1. Mo$_2$WAl (Fm-3m, No. 225): PBEsol+DMFT Sommerfeld constant 9.304 mJ/(mol K²)